Calculations on Nb₂Ti₃Ge₄ (space group Pnma) with DFT (r2SCAN) yield an energy above hull (E_hull) of 0.0 meV per atom, a cohesion energy of 5.38 eV per atom, a density of states at the Fermi level of 0.28 per eV per atom, a band-structure Sommerfeld coefficient γ_band of 5.94 mJ/(mol K²) and a mass density of 7.14 g/cc.
With r2SCAN+U, we obtain for MnBi₂Ba₃O₉ (space group P3̄m1) an energy above hull (E_hull) of 41 meV per atom, a density of states at the Fermi level of 0.07 per eV per atom, a band-structure Sommerfeld coefficient γ_band of 2.6 mJ/(mol K²), a mass density of 7.67 g/cc and a formation energy with SOC of -2.130 eV per atom.
With DFT (r2SCAN), we obtain for CrTa₈ (space group I4/mmm) an energy above hull (E_hull) of 62 meV per atom, a cohesion energy of 7.41 eV per atom, a density of states at the Fermi level of 1.12 per eV per atom, a band-structure Sommerfeld coefficient γ_band of 23.67 mJ/(mol K²), a mass density of 15.85 g/cc and a formation energy with SOC of 0.050 eV per atom.
With DFT (r2SCAN), we obtain for Cu₂CoLa₃ (space group Pnma) an energy above hull (E_hull) of 84 meV per atom, a cohesion energy of 4.10 eV per atom, a density of states at the Fermi level of 0.87 per eV per atom, a band-structure Sommerfeld coefficient γ_band of 12.30 mJ/(mol K²) and a mass density of 6.84 g/cc.
Calculations on Ni2SiP (space group Pmmn) with DFT (r2SCAN) yield an energy above hull (E_hull) of 59 meV per atom, a cohesion energy of 4.76 eV per atom, a density of states at the Fermi level of 0.56 per eV per atom, a band-structure Sommerfeld coefficient γ_band of 5.32 mJ/(mol K²) and a mass density of 5.92 g/cc.
Calculations on Ni₁₂Sc₂P₇ (space group P6̄) with DFT (r2SCAN) yield an energy above hull (E_hull) of 0.0 meV per atom, a cohesion energy of 4.97 eV per atom, a density of states at the Fermi level of 0.52 per eV per atom, a band-structure Sommerfeld coefficient γ_band of 25.8 mJ/(mol K²) and a mass density of 6.82 g/cc.
Calculations on AuCs₄F (space group Cmcm) with DFT (r2SCAN) yield an energy above hull (E_hull) of 56 meV per atom, a cohesion energy of 2.19 eV per atom, a density of states at the Fermi level of 0.49 per eV per atom, a band-structure Sommerfeld coefficient γ_band of 6.96 mJ/(mol K²), a mass density of 3.02 g/cc and a formation energy with SOC of -1.003 eV per atom.
With DFT (r2SCAN), we obtain for W (space group Pm3̄n) an energy above hull (E_hull) of 111 meV per atom, a cohesion energy of 7.86 eV per atom, a density of states at the Fermi level of 0.30 per eV per atom, a band-structure Sommerfeld coefficient γ_band of 0.71 mJ/(mol K²), a mass density of 18.92 g/cc and a formation energy with SOC of 0.103 eV per atom. Experimentally, it has a density of 19.1 g/cm³ (β (A15, Cr3Si type), pycnometric). Experimentally, W (Im-3m) has a cohesive energy of 8.67 eV per atom (298 K). Experimentally, W (bcc, Im-3m) has a Sommerfeld coefficient of 0.9 mJ/(mol K²).
With DFT (r2SCAN), we obtain for Sn₂NiNb₆ (space group P6̄2m) an energy above hull (E_hull) of 108 meV per atom, a cohesion energy of 5.66 eV per atom, a density of states at the Fermi level of 0.59 per eV per atom, a band-structure Sommerfeld coefficient γ_band of 12.60 mJ/(mol K²), a mass density of 8.59 g/cc and a formation energy with SOC of -0.130 eV per atom.
Calculations on LiB₁₅ (space group Imma) with DFT (r2SCAN) yield an energy above hull (E_hull) of 0.0 meV per atom, a cohesion energy of 5.99 eV per atom, a density of states at the Fermi level of 0.02 per eV per atom, a band-structure Sommerfeld coefficient γ_band of 0.8 mJ/(mol K²) and a mass density of 2.26 g/cc.
With DFT (r2SCAN), we obtain for InRhMg₂Ba (space group P4/mmm) an energy above hull (E_hull) of 66 meV per atom, a cohesion energy of 3.08 eV per atom, a density of states at the Fermi level of 0.52 per eV per atom, a band-structure Sommerfeld coefficient γ_band of 6.10 mJ/(mol K²) and a mass density of 4.97 g/cc.
Calculations on GaPdSc₂ (space group P4/mmm) with DFT (r2SCAN) yield an energy above hull (E_hull) of 3 meV per atom, a cohesion energy of 4.54 eV per atom, a density of states at the Fermi level of 0.47 per eV per atom, a band-structure Sommerfeld coefficient γ_band of 4.44 mJ/(mol K²) and a mass density of 6.03 g/cc.
Calculations on GaZn₄Ba₂ (space group P2₁/m) with DFT (r2SCAN) yield an energy above hull (E_hull) of 62 meV per atom, a cohesion energy of 2.09 eV per atom, a density of states at the Fermi level of 0.60 per eV per atom, a band-structure Sommerfeld coefficient γ_band of 9.87 mJ/(mol K²) and a mass density of 5.62 g/cc.
Calculations on InZnAuSc (space group F4̄3m) with DFT (r2SCAN) yield an energy above hull (E_hull) of 75 meV per atom, a cohesion energy of 3.33 eV per atom, a density of states at the Fermi level of 0.28 per eV per atom, a band-structure Sommerfeld coefficient γ_band of 2.64 mJ/(mol K²), a mass density of 9.47 g/cc and a formation energy with SOC of -0.514 eV per atom.
With r2SCAN+rVV10, we obtain for Al₂Ce₃I₂ (space group C2/m) an energy above hull (E_hull) of 9 meV per atom, a cohesion energy of 4.24 eV per atom, a density of states at the Fermi level of 0.55 per eV per atom, a band-structure Sommerfeld coefficient γ_band of 9.17 mJ/(mol K²) and a mass density of 5.50 g/cc.
Calculations on CaCuIn (space group P-62m) with DFT (r2SCAN) yield an energy above hull (E_hull) of 69 meV per atom, a cohesion energy of 3.12 eV per atom, a density of states at the Fermi level of 0.53 per eV per atom, a band-structure Sommerfeld coefficient γ_band of 3.75 mJ/(mol K²) and a mass density of 5.50 g/cc.
Calculations on Sc3Se2S2 (space group C2/m) with DFT (r2SCAN) yield an energy above hull (E_hull) of 3 meV per atom, a cohesion energy of 5.39 eV per atom, a density of states at the Fermi level of 0.29 per eV per atom, a band-structure Sommerfeld coefficient γ_band of 4.76 mJ/(mol K²) and a mass density of 3.98 g/cc.
With DFT (r2SCAN), we obtain for Mg2HfPd2 (space group Cmmm) an energy above hull (E_hull) of 90 meV per atom, a cohesion energy of 4.12 eV per atom, a density of states at the Fermi level of 0.47 per eV per atom, a band-structure Sommerfeld coefficient γ_band of 5.60 mJ/(mol K²), a mass density of 7.46 g/cc and a formation energy with SOC of -0.520 eV per atom.
Calculations on W₄Nb₄Ta (space group I4/mmm) with DFT (r2SCAN) yield an energy above hull (E_hull) of 9 meV per atom, a cohesion energy of 7.34 eV per atom, a density of states at the Fermi level of 0.71 per eV per atom, a band-structure Sommerfeld coefficient γ_band of 15.03 mJ/(mol K²), a mass density of 14.03 g/cc and a formation energy with SOC of -0.048 eV per atom.
Calculations on YFe4B (space group P6/mmm) with DFT (r2SCAN) yield an energy above hull (E_hull) of 22 meV per atom, a cohesion energy of 4.99 eV per atom, a density of states at the Fermi level of 0.39 per eV per atom, a band-structure Sommerfeld coefficient γ_band of 5.52 mJ/(mol K²) and a mass density of 6.81 g/cc.
Calculations on Sn₂ZnRh₂ (space group P4/mbm) with DFT (r2SCAN) yield an energy above hull (E_hull) of 112 meV per atom, a cohesion energy of 4.13 eV per atom, a density of states at the Fermi level of 0.26 per eV per atom, a band-structure Sommerfeld coefficient γ_band of 3.10 mJ/(mol K²), a mass density of 9.70 g/cc and a formation energy with SOC of -0.348 eV per atom.
Calculations on La2SnTe5 (space group Pbam) with r2SCAN+rVV10 yield an energy above hull (E_hull) of 43 meV per atom, a cohesion energy of 4.31 eV per atom, a density of states at the Fermi level of 0.33 per eV per atom, a band-structure Sommerfeld coefficient γ_band of 6.24 mJ/(mol K²), a mass density of 6.82 g/cc and a formation energy with SOC of -1.256 eV per atom.
Calculations on Cu₅Ca₄Si₃ (space group Cm) with DFT (r2SCAN) yield an energy above hull (E_hull) of 24 meV per atom, a cohesion energy of 3.83 eV per atom, a density of states at the Fermi level of 0.29 per eV per atom, a band-structure Sommerfeld coefficient γ_band of 8.0 mJ/(mol K²) and a mass density of 4.26 g/cc.
With DFT (r2SCAN), we obtain for FeTeSe (space group P2/m) an energy above hull (E_hull) of 119 meV per atom, a cohesion energy of 3.31 eV per atom, a density of states at the Fermi level of 0.51 per eV per atom, a band-structure Sommerfeld coefficient γ_band of 3.63 mJ/(mol K²), a mass density of 6.31 g/cc and a formation energy with SOC of -0.155 eV per atom.
With DFT (r2SCAN), we obtain for Ag₃Mg₉Sr (space group C2/m) an energy above hull (E_hull) of 19 meV per atom, a cohesion energy of 2.12 eV per atom, a density of states at the Fermi level of 0.46 per eV per atom, a band-structure Sommerfeld coefficient γ_band of 14.2 mJ/(mol K²) and a mass density of 3.61 g/cc.
With r2SCAN+U, we obtain for CrMnSr₂O₆ (space group Fm3̄m) an energy above hull (E_hull) of 37 meV per atom, a density of states at the Fermi level of 0.19 per eV per atom, a band-structure Sommerfeld coefficient γ_band of 4.5 mJ/(mol K²) and a mass density of 5.68 g/cc.
With DFT (r2SCAN), we obtain for Au₆CuPd₂ (space group C2/m) an energy above hull (E_hull) of 51 meV per atom, a cohesion energy of 3.67 eV per atom, a density of states at the Fermi level of 0.28 per eV per atom, a band-structure Sommerfeld coefficient γ_band of 5.85 mJ/(mol K²), a mass density of 16.34 g/cc and a formation energy with SOC of -0.053 eV per atom.
With DFT (r2SCAN), we obtain for Sn₃NiY₃ (space group C2/m) an energy above hull (E_hull) of 15 meV per atom, a cohesion energy of 4.60 eV per atom, a density of states at the Fermi level of 0.50 per eV per atom, a band-structure Sommerfeld coefficient γ_band of 8.33 mJ/(mol K²), a mass density of 6.61 g/cc and a formation energy with SOC of -0.777 eV per atom.
With DFT (r2SCAN), we obtain for Zn₂Au₄La₃ (space group C2/m) an energy above hull (E_hull) of 0.0 meV per atom, a cohesion energy of 3.96 eV per atom, a density of states at the Fermi level of 0.70 per eV per atom, a band-structure Sommerfeld coefficient γ_band of 14.76 mJ/(mol K²), a mass density of 10.46 g/cc and a formation energy with SOC of -0.822 eV per atom.
With DFT (r2SCAN), we obtain for Ga₃PtPd₂Hf₃ (space group P6̄) an energy above hull (E_hull) of 0.0 meV per atom, a cohesion energy of 5.47 eV per atom, a density of states at the Fermi level of 0.36 per eV per atom, a band-structure Sommerfeld coefficient γ_band of 7.74 mJ/(mol K²), a mass density of 12.44 g/cc and a formation energy with SOC of -0.859 eV per atom.
Calculations on CaLa3Zn2 (space group P4/mmm) with DFT (r2SCAN) yield an energy above hull (E_hull) of 21 meV per atom, a cohesion energy of 3.02 eV per atom, a density of states at the Fermi level of 0.66 per eV per atom, a band-structure Sommerfeld coefficient γ_band of 9.30 mJ/(mol K²) and a mass density of 5.19 g/cc.
With DFT (r2SCAN), we obtain for PtNi₈La₂Ca (space group R3̄m) an energy above hull (E_hull) of 65 meV per atom, a cohesion energy of 4.73 eV per atom, a density of states at the Fermi level of 0.58 per eV per atom, a band-structure Sommerfeld coefficient γ_band of 16.4 mJ/(mol K²), a mass density of 8.85 g/cc and a formation energy with SOC of -0.321 eV per atom.